Calculated properties

Within r²SCAN+rVV10, Sc4GeTe4 (space group C2/m) (at 600 K) is found to have an upper cut-off frequency enclosing 50% of the integrated spectral thermal conductivity κ(ω) for 100 nm grains of 56 1/cm and an upper cut-off frequency enclosing 90% of the integrated spectral thermal conductivity κ(ω) for 100 nm grains of 117 1/cm. C₄H₉ClO₂S (space group P2₁/c, No. 14) was studied in r²SCAN+rVV10, where its modulus of rigidity (G) equals 5.7 GPa, its E-modulus equals 15.0 GPa, its Poisson's ratio σ equals 0.31, its ρ_calc equals 1.54 g/cm^3, its bulk modulus −V(∂P/∂V) equals 12.3 GPa and its universal elastic anisotropy index equals 1.7. FeB-type hafnium monosilicide was studied in PBEsol + spin-orbit coupling, where its unscreened plasma frequency equals 2.4 eV, its root mean square electron velocity on the Fermi surface equals 0.45 ×10⁶ m/s, its ω_log equals 21 meV, its coupling-weighted RMS phonon energy equals 28 meV, its λ⟨ω²⟩ equals 100 meV² and its energy below which phonons contribute 50% of the EPC constant λ equals 17 meV. The (001) face of Ca₂Cu₂Al₃ (space group C2/m, No. 12) (terminated by Al over Cu) was studied in r2SCAN meta-GGA, where its WF equals 4.09 eV.